{"formula": "SrIrO3", "sg": "Cmcm", "xc": "SevenNet-l3i5 (machine-learned potential)", "cell volume V (20 atoms) [Å³]": 253.3}